Simulation summary

With DFT (r2SCAN), we obtain for LaRh2Pd3 (Cmmm) an absorption of a small sphere in water (400 to 700 nm) of 15 μm²/μm³ and an absorption of a small sphere in water (700 to 1350 nm) of 4.2 μm²/μm³.

With DFT (r2SCAN), we obtain for CrB-type HfAl (Cmcm) an absorption of a small sphere in water (400 to 700 nm) of 15 μm²/μm³ and an absorption of a small sphere in water (700 to 1350 nm) of 6.2 μm²/μm³.